formula  space group  method  result
Ag2Ti2ScIn  I4mm  SevenNet-0 (machine-learned potential)  conventional cell volume 464.9 Å³; number of atoms in the cell 24; volume per atom 19.37 Å³
AlGa3P2Sb2  R3m  HSE06  conventional cell volume (hexagonal axes, 24 atoms) 590.6 Å³
B31 NiSi  -  PBEsol  conventional cell volume (Z = 4) 94.44 Å³
NbTi4N4  I4/m  MACE-MPA-0 (machine-learned potential)  conventional cell volume (Z = 2) 194.6 Å³
GaPt2  Pnma  PBE  conventional cell volume 183.6 Å³; number of atoms in the cell 12; volume per atom 15.30 Å³
Cu3Au-type SnPd3  -  r2SCAN0  conventional cell volume 62.92 Å³; number of formula units Z 1
ScSi  Pnma  r2SCAN-L  conventional cell volume (Z = 4) 143.3 Å³; volume per atom 17.92 Å³
NbTaN2  Pmma  SCAN  conventional cell volume 85.39 Å³; number of atoms in the cell 8; volume per atom 10.67 Å³
AlVNb6  Pm-3  r2SCAN  conventional cell volume (8 atoms) 138.2 Å³
Ag2POF5  Imm2  PBEsol  conventional cell volume 285.9 Å³; number of atoms in the cell 18; volume per atom 15.89 Å³
V5KTe8  C2/m  r2SCAN+rVV10  conventional cell volume 738.4 Å³; number of atoms in the cell 28
CoPS  Pca21  r2SCAN+rVV10  conventional cell volume 156.5 Å³; number of formula units Z 4
In2SnS  I-42d  HSE06+D3  conventional cell volume 474.1 Å³; number of formula units Z 4; volume per atom 29.63 Å³
BaCu2  P6/mmm  HSEsol  conventional cell volume (Z = 1) 73.17 Å³
ErPtBi  F-43m  rVV10+U  conventional cell volume (12 atoms) 309.1 Å³
Al2PdNi  Fm-3m  r2SCAN  conventional cell volume (16 atoms) 208.8 Å³